Computed values

Compound  Symmetry  System  Functional  Result
Cd4BeTe5  I-4  P on Te's site  the study of a defect (r2SCAN+rVV10, against HSE06's band edges)  defect formation energy for a midgap Fermi level, minimized over the allowed atomic chemical potentials 0.69 eV; ΔH$_f$ of the defect at E$_F$ = E$_{VBM}$ + E$_g$/2 on its energetically preferred site, in its most favorable growth limit 0.69 eV
SrAg$_2$SiS$_4$  I222  hydrogen interstitial defect  the study of a defect (r2SCAN+rVV10, against HSE06's band edges)  defect formation energy for a midgap Fermi level, minimized over the allowed atomic chemical potentials 1.53 eV
β-CuSCN  P6$_3$mc  sulfur-site germanium  the study of a defect (r2SCAN, against HSE06's band edges)  defect formation energy for a midgap Fermi level, minimized over the allowed atomic chemical potentials 3.17 eV
Bi$_3$O$_2$Se$_3$  I4/mmm  hydrogen interstitial defect  the study of a defect (r2SCAN+rVV10, against HSE06's band edges)  defect formation energy for a midgap Fermi level, minimized over the allowed atomic chemical potentials 0.84 eV
YPtSb  F$\bar{4}$3m  hydrogen interstitial defect  the study of a defect (r2SCAN+rVV10, against HSE06's band edges)  defect formation energy for a midgap Fermi level, minimized over the allowed atomic chemical potentials 1.47 eV
ordered Hg$_{0.5}$Cd$_{0.5}$Te  P$\bar{4}$m2  nitrogen interstitial defect  the study of a defect (r2SCAN+rVV10, against HSE06's band edges)  defect formation energy for a midgap Fermi level, minimized over the allowed atomic chemical potentials 4.26 eV; interstitial E$_f$ at E$_F$ = E$_g$/2 (elemental chemical potential) 3.23 eV
Ag2HgGeTe2Se2  C2  interstitial Be  the study of a defect (r2SCAN+rVV10, against HSE06's band edges)  defect formation energy for a midgap Fermi level, minimized over the allowed atomic chemical potentials 1.53 eV; interstitial E$_f$ at E$_F$ = E$_g$/2 (elemental chemical potential) 0.06 eV